First-principles data

We ran LC-ωPBE on rhombohedral MoLi₂NaF₆ (space group R3̄) and found that its lowest zone-center optical phonon frequency (negative if imaginary) is 111.0 cm⁻¹.
When orthorhombic Ni₂CoMn₃ (space group Pmmm) is calculated with PET-OMat-S (machine-learned potential) (remark: not the ground state; without LO-TO splitting), the highest phonon wavenumber at q = 0 (without LO–TO splitting) is 269 cm⁻¹.
We ran r2SCAN on hexagonal Pd₆Y₂P₃ (space group P6̄2m) and found that its electron occupation of the 4d subshell per yttrium atom is 2.0, its occupied Y 4d band center relative to the Fermi level is -3.18 eV, its electron occupation of the 4d subshell per palladium atom is 9.2, its occupied Pd 4d band center relative to the Fermi level is -3.69 eV, its electron occupation of the 3p subshell per phosphorus atom is 3.7 and its occupied P 3p band center relative to the Fermi level is -4.75 eV.
We ran r2SCAN on largely disordered CrSr on amorphous ZrO2 with 4.5 O/nm² between them (remark: a learned potential made the glass) and found that its electrode work function (WF) after interface cleavage is 2.935 eV.
When tetragonal GaN (gallium nitride) (space group P4₂/mnm) is calculated with HSEsol, the me* is 0.21 mₑ. In experiments on GaN (wurtzite), the electron mass is 0.2 m_e (Gamma valley).
We ran r2SCAN on tetragonal MgCa₂Sr₂ (space group I4/mmm) and found that its width of the hyperbolic region is 0.00 eV and its ⟨ε2^inter⟩ (800–2500 nm) is 24.
We ran r2SCAN on the point defect Cᵢ in monoclinic Pt₇Ti₃ (space group C2/m) and found that its binding energy of an extra carbon atom to the host lattice is -1.42 eV, its change in cell volume induced by one extra carbon atom is 7.0 Å^3 and its ΔM_tot of the cell on adding one C atom is 0.00 Bohr magnetons.
We ran r2SCAN on WNi8Ir2 (space group P-1) and found that its magnetization M is 0.16 μ_B/atom.
When electrons in KSe3 (space group C2) is calculated with HSE06 with spin–orbit coupling, the peak thermoelectric power factor per relaxation time at 300 K for a thermopower magnitude of 100 μV/K or more is 11 ×10¹⁰ W/(m K² s).
When cubic TiN(100) with a cubic SrTl(100) overlayer is calculated with r2SCAN+rVV10, the work of separation per unit area is 0.992 J/m², the shortest distance across the interface is 2.45 Å and the CPD is 1.12 eV.
When the point defect V_Al⁰ (site 2 of 3) in monoclinic Al₃GaN₄ (space group Cc) (relative to the pure elements, supercell of 32 atoms) is calculated with r2SCAN+D4, the formation energy E_f is 9.30 eV.
When monoclinic MgSc₈C₅ (space group C2/m) is calculated with r2SCAN, the bulk resistivity times mean free path along the axis where the product is largest is 124 ×10⁻¹⁶ Ω m².
When a film of AuCu on β-Ga₂O₃(001) is calculated with r2SCAN with HSE06 band edges (remark: this method failed its lab check), the electron Schottky barrier is 1.42 eV and the hole Schottky barrier is 2.76 eV.
When monoclinic V₅CaO₇ (space group P2₁/m) is calculated with r2SCAN+U, the electric field gradient Vzz at Ca is 3.23 ×10²¹ V/m², the electric field gradient asymmetry η at the calcium nucleus is 0.30, the Ca NQCC (absolute value) is 3.18 MHz and the highest nuclear quadrupole resonance frequency of calcium is 0.676 MHz.
When trigonal Cd₂Pb₄Se₅Te (space group P3̄m1) is calculated with r2SCAN, the mh* (harmonic average over directions) is 0.236 mₑ.
When Eu on Pt's site in Ta2Pt3Se8 (space group Pbam) (site 2a at 0 0 0, in the growth that favours it most) is calculated with r2SCAN with HSE06 band edges, the charge-state +1 formation energy (EF at the VB maximum) is 1.18 eV and the charge-state 0 formation energy (EF at the VB maximum) is 1.89 eV.
When the point defect Se_S in monoclinic InCuSeS (space group Cc) (at the defect's most favorable μ limit) is calculated with r2SCAN with HSE06 band edges, the charge-state 0 formation energy (EF at the VB maximum) is 0.01 eV.
We ran r2SCAN on the (10-17) surface of MgCdO2 (space group R-3m) (ending in half a plane of O over Mg, from the bulk band edges) and found that its surface electron affinity is 3.78 eV.
We ran r2SCAN+rVV10 on trigonal ZrSeS (space group P3m1) (temp. 300 K) and found that its median group velocity of heat-carrying phonons along the direction of highest thermal conductivity is 2.5 km s⁻¹ and its median phonon lifetime (heat-carrying modes, κ_max direction) is 16 ps.
We ran M08-HX on trigonal SnHf₂S₆ (space group P3̄m1) (at a pressure of 0.5 GPa) and found that its calculated energy gap is 4.29 eV.
We ran r2SCAN+rVV10 with HSE06 band edges on I41/amd HfSiO4(100) on I41/a NbO2(100) and found that its VBO (HfSiO₄ − NbO₂) is -3.63 eV and its CBO (HfSiO₄ − NbO₂) is 2.14 eV.
We ran r2SCAN with spin–orbit coupling on C4H5N3O2 (space group P21/c) and found that its r2SCAN+SOC band gap is 4.24 eV.
When LaPdCrO6 (space group P-31c) is calculated with r2SCAN, the volume magnetization μ0M is 0.10 T.
We ran r2SCAN on La4CmN5 (space group I4) and found that its enthalpy of formation is -1.53 eV atom⁻¹.